First-principles data

Li2FeVO4 (Imm2)
functional: HSE06
unit-cell volume (Z = 2): 140.8 Å³
volume per atom: 8.800 Å³